- BaTi$_3$(BO$_3$)$_4$ [C2]: r2SCAN+U Cv (T = 50 K) 38 J/(mol K), Cv (T = 100 K) 120 J/(mol K), Cv (T = 200 K) 244 J/(mol K), Cv (T = 298 K) 318 J/(mol K), Cv (T = 600 K) 424 J/(mol K), Cv (T = 1000 K) 468 J/(mol K)
- Pb$_{15}$TiO$_{17}$ [Pmm2]: r2SCAN+rVV10 Cv (T = 50 K) 244 J/(mol K), Cv (T = 100 K) 416 J/(mol K), Cv (T = 200 K) 627 J/(mol K), Cv (T = 298 K) 716 J/(mol K), Cv (T = 600 K) 792 J/(mol K), Cv (T = 1000 K) 812 J/(mol K)